r²SCAN predicts that Ni8In2As (P4/mmm) has a mean Bader charge (Ni) of -0.10 e, a mean Bader charge (In) of 0.53 e and a mean Bader charge (As) of -0.24 e.
r²SCAN gives orthorhombic Mg3CuGa2 (Pnma) a mean Bader charge (Mg) of 1.51 e, a mean Bader charge (Cu) of -1.01 e and a mean Bader charge (Ga) of -1.76 e.
r²SCAN gives tetragonal LaMnPdSi2 (I-4m2) a mean Bader charge (La) of 1.52 e, a mean Bader charge (Mn) of 0.54 e, a mean Bader charge (Pd) of -0.89 e and a mean Bader charge (Si) of -0.59 e.
r²SCAN gives orthorhombic LaZrS3 (Pnma) a mean Bader charge (La) of 1.88 e, a mean Bader charge (Zr) of 1.98 e and a mean Bader charge (S) of -1.29 e.
r2SCAN+U gives TlPbNpBr6 (P-31c) a mean Bader charge (Tl) of 0.75 e, a mean Bader charge (Pb) of 1.23 e, a mean Bader charge (Np) of 2.00 e and a mean Bader charge (Br) of -0.66 e.
r2SCAN+rVV10 gives rhombohedral RbKAl2Br8 (R-3) a mean Bader charge (Rb) of 0.89 e, a mean Bader charge (K) of 0.87 e, a mean Bader charge (Al) of 2.36 e and a mean Bader charge (Br) of -0.81 e.
r²SCAN predicts that tetragonal MgCu3 (I4/mmm) has a mean Bader charge (Mg) of 1.58 e and a mean Bader charge (Cu) of -0.53 e.
r²SCAN predicts that rhombohedral Ba2Pd3Ag (R-3m) has a mean Bader charge (Ba) of 1.14 e, a mean Bader charge (Pd) of -0.65 e and a mean Bader charge (Ag) of -0.33 e.
r²SCAN gives tetragonal Fe2CoPt9 (P4/mmm) a mean Bader charge (Fe) of 1.05 e, a mean Bader charge (Co) of 0.78 e and a mean Bader charge (Pt) of -0.32 e.
r²SCAN gives Sc2RuGa (P4/mmm) a mean Bader charge (Sc) of 1.49 e, a mean Bader charge (Ru) of -1.74 e and a mean Bader charge (Ga) of -1.23 e.
r²SCAN gives tetragonal BaPr2FeS5 (I4/mcm) a mean Bader charge (Ba) of 1.53 e, a mean Bader charge (Pr) of 1.93 e, a mean Bader charge (Fe) of 1.04 e and a mean Bader charge (S) of -1.29 e.
r2SCAN+U+rVV10 gives rhombohedral CsCo2PdBr8 (R-3) a mean Bader charge (Cs) of 0.86 e, a mean Bader charge (Co) of 1.07 e, a mean Bader charge (Pd) of 0.69 e and a mean Bader charge (Br) of -0.46 e.
r²SCAN predicts that orthorhombic Bi3TaO7 (C2221) has a mean Bader charge (Bi) of 1.98 e, a mean Bader charge (Ta) of 3.02 e and a mean Bader charge (O) of -1.28 e.
r²SCAN gives orthorhombic BaP10 (Cmc21) a mean Bader charge (Ba) of 1.49 e and a mean Bader charge (P) of -0.15 e.
r²SCAN predicts that tetragonal HfCrIn5 (P4/mmm) has a mean Bader charge (Hf) of 1.17 e, a mean Bader charge (Cr) of 0.43 e and a mean Bader charge (In) of -0.32 e.
r²SCAN predicts that monoclinic PbSe2O5 (P21/c) has a mean Bader charge (Pb) of 1.54 e, a mean Bader charge (Se) of 2.05 e and a mean Bader charge (O) of -1.13 e.
r²SCAN gives orthorhombic AgAu4Ga (Imma) a mean Bader charge (Ag) of 0.24 e, a mean Bader charge (Au) of -0.25 e and a mean Bader charge (Ga) of 0.77 e.
r²SCAN gives tetragonal ScIr4B4 (P42/nmc) a mean Bader charge (Sc) of 1.74 e, a mean Bader charge (Ir) of -0.53 e and a mean Bader charge (B) of 0.09 e.
r²SCAN predicts that orthorhombic Ti4RhCu (Cmmm) has a mean Bader charge (Rh) of -1.87 e and a mean Bader charge (Cu) of -1.01 e.
r²SCAN predicts that tetragonal La4Cu3O4Se4 (I-42m) has a mean Bader charge (La) of 2.04 e, a mean Bader charge (Cu) of 0.39 e, a mean Bader charge (O) of -1.34 e and a mean Bader charge (Se) of -0.99 e.
r²SCAN predicts that rhombohedral Am3CmZr4O14 (R-3m) has a mean Bader charge (Am) of 2.11 e, a mean Bader charge (Cm) of 2.16 e, a mean Bader charge (Zr) of 2.68 e and a mean Bader charge (O) of -1.37 e.
r²SCAN gives orthorhombic CsLiAm2O4 (Cmcm) a mean Bader charge (Cs) of 0.78 e, a mean Bader charge (Li) of 0.88 e, a mean Bader charge (Am) of 1.94 e and a mean Bader charge (O) of -1.39 e.
r²SCAN predicts that hexagonal NiZn2Ga (P63/mmc) has a mean Bader charge (Ni) of -0.58 e, a mean Bader charge (Zn) of 0.20 e and a mean Bader charge (Ga) of 0.18 e.
r2SCAN+rVV10 predicts that tetragonal RbGdTe4 (P4/nbm) has a mean Bader charge (Rb) of 0.79 e, a mean Bader charge (Gd) of 1.71 e and a mean Bader charge (Te) of -0.63 e.